First-principles data

With r2SCAN meta-GGA, we obtain for the Cr-Rh-Ga compound CrRh5Ga4 [No. 47] a density of states at the Fermi energy of 0.42 per eV per atom.

With r2SCAN meta-GGA, we obtain for tantalum iridium nitride (Ta4Ir2N) [No. 227] an ε″ (interband, 0.5 eV) of 99, an ε″ (interband, 0.75 eV) of 55, an ε″ (interband, 1 eV) of 65, an ε″ (interband, 1.25 eV) of 47, an ε″ (interband, 1.5 eV) of 31 and an ε″ (interband, 2 eV) of 19.

With r2SCAN meta-GGA, we obtain for magnesium gallium antimonide (Mg14GaSb) [No. 38] a real part of the dielectric function at 633 nm of -31 and an absorptive part ε2 of the complex permittivity for 633 nm light of 16.

Calculations on beta-dizirconium oxide phosphate (at 300 K) with r2SCAN meta-GGA yield a κL,a of 6.4 W/(m·K), a κ_lat (b axis) of 5.1 W/(m·K) and a lattice thermal conductivity along the c axis of 5.2 W/(m·K). When it is measured, the thermal conductivity is 4.01 W/(m K) (β, ceramic, 298 K, about 96% dense).

With r2SCAN meta-GGA, we obtain for Ag2GaSnS4 [I-4] a spin contribution to the total magnetic moment with SOC of 0.93 μB per formula unit.

With r²SCAN with HSE06 band edges, we obtain for V_W in lanthanum tungsten oxide (La6WO12) [No. 148] an Ec − ε(+4/+3) of 4.56 eV, an ε(+3/+2) − Ev of 0.93 eV, an Ec − ε(+3/+2) of 3.64 eV, an ε(+2/−1) − Ev of 1.52 eV and an Ec − ε(+2/−1) of 3.05 eV.

With r²SCAN+rVV10, we obtain for cesium platinum antimonide (Cs5PtSb2) [No. 166] a net spin moment of 0.12 Bohr magnetons per atom.

With r²SCAN+rVV10, we obtain for C14H15NO2 [No. 4] an energy above hull (E_hull) of 168 meV atom⁻¹, a cohesive energy Ec of 4.96 eV per atom and a density ρ of 1.46 g/cm^3.